| crystal | space group | functional | remark | total magnetic moment [μB/formula unit] |
|---|---|---|---|---|
| K2MnF4 | I4/mmm | PBEsol | other calculations of this phase find no net moment | 5.00 |
| HgGe2B2O6 | P2_1/c, monoclinic | HSE06 | - | 0.00 |
| RuTcTiSb | F-43m, cubic | r2SCAN+rVV10 | - | 0.00 |
| KAg2MnCl8 | P-1 | r2SCAN+U+rVV10 | - | 0.00 |
| PtNiTa | Ama2, orthorhombic | r2SCAN | - | 0.00 |
| MgTiO4H2 | Pm, monoclinic | r2SCAN | - | 0.00 |
| ZrMnFe4 | F-43m | r2SCAN | - | 12.07 |
| CuCo7 | Fm-3m, cubic | WC | another spin order may be lower | 11.32 |